compound & symmetry & theory & result \\
\hline
La$_3$EuO$_4$Cl$_4$ & Pmm2, #25 & r2SCAN shifted to the HSE06 gap & refractive index extrapolated to infinite wavelength 1.93; high-frequency relative permittivity 3.74; RI at 589 nm 1.99; long-wavelength birefringence 0.074; refractive-index anisotropy at 589 nm 0.118; photon energy at which the direct absorption coefficient reaches 1 μm⁻¹ 2.75 eV \\
C6H16F4N2Si & P21 & r2SCAN+rVV10 shifted to the HSE06 gap & refractive index extrapolated to infinite wavelength 1.52; high-frequency relative permittivity 2.32; RI at 589 nm 1.53; long-wavelength birefringence 0.010; refractive-index anisotropy at 589 nm 0.011; Abbe number 86 \\
C$_2$H$_5$N$_9$O & P2$_1$/c, #14 & r2SCAN+rVV10 shifted to the HSE06 gap & refractive index extrapolated to infinite wavelength 1.72; high-frequency relative permittivity 2.96; RI at 589 nm 1.75; long-wavelength birefringence 0.400; refractive-index anisotropy at 589 nm 0.428; Abbe number 35 \\
Na$_2$MgNiF$_6$ & P2$_1$/c, #14 & r2SCAN+U shifted to the HSE06 gap & refractive index extrapolated to infinite wavelength 1.41; high-frequency relative permittivity 2.00; RI at 589 nm 1.42; long-wavelength birefringence 0.001; refractive-index anisotropy at 589 nm 0.001; Abbe number 94 \\
CsLaSnSe$_3$ & P2$_1$/m, #11 & r2SCAN+rVV10 shifted to the HSE06 gap & refractive index extrapolated to infinite wavelength 2.52; high-frequency relative permittivity 6.35; RI at 589 nm 2.95; long-wavelength birefringence 0.418; refractive-index anisotropy at 589 nm 1.294; photon energy at which the direct absorption coefficient reaches 1 μm⁻¹ 1.62 eV \\
CaLa$_4$Cu$_6$S$_{10}$ & P-1, #2 & r2SCAN shifted to the HSE06 gap & refractive index extrapolated to infinite wavelength 2.72; high-frequency relative permittivity 7.38; RI at 589 nm 2.97; long-wavelength birefringence 0.092; refractive-index anisotropy at 589 nm 0.135; photon energy at which the direct absorption coefficient reaches 1 μm⁻¹ 2.73 eV \\
NaLiMgF$_4$ & Imma, #74 & r2SCAN shifted to the HSE06 gap & refractive index extrapolated to infinite wavelength 1.33; high-frequency relative permittivity 1.77; RI at 589 nm 1.34; long-wavelength birefringence 0.003; refractive-index anisotropy at 589 nm 0.003; Abbe number 110 \\
Fr2AgAmCl6 & Fm-3m & r2SCAN+rVV10 shifted to the HSE06 gap & refractive index extrapolated to infinite wavelength 1.79; high-frequency relative permittivity 3.20; RI at 589 nm 1.85; photon energy at which the direct absorption coefficient reaches 1 μm⁻¹ 2.55 eV; calculated absorption onset relative to the band gap 0.12 eV; photon energy at which the direct absorption coefficient reaches 10 μm⁻¹ 3.48 eV \\
Rb2PaNpO6 & P4/mmm & r2SCAN shifted to the HSE06 gap & refractive index extrapolated to infinite wavelength 1.99; high-frequency relative permittivity 3.95; RI at 589 nm 2.03; long-wavelength birefringence 0.004; refractive-index anisotropy at 589 nm 0.002; Abbe number 31 \\
BaCuCrF$_7$ & C2, #5 & r2SCAN+U shifted to the HSE06 gap & refractive index extrapolated to infinite wavelength 1.55; high-frequency relative permittivity 2.41; RI at 589 nm 1.57; long-wavelength birefringence 0.018; refractive-index anisotropy at 589 nm 0.018; Abbe number 63 \\
LiNbCl$_6$ (lithium hexachloroniobate) & R-3, #148 & r2SCAN+rVV10 shifted to the HSE06 gap & refractive index extrapolated to infinite wavelength 2.16; high-frequency relative permittivity 4.65; RI at 589 nm 2.32; long-wavelength birefringence 0.025; refractive-index anisotropy at 589 nm 0.038; Abbe number 7.9 \\
MgZnW$_2$N$_4$ & P-3m1, #164 & r2SCAN shifted to the HSE06 gap & refractive index extrapolated to infinite wavelength 3.18; high-frequency relative permittivity 10.1; RI at 589 nm 3.48; long-wavelength birefringence 0.609; refractive-index anisotropy at 589 nm 0.859; photon energy at which the direct absorption coefficient reaches 1 μm⁻¹ 2.64 eV \\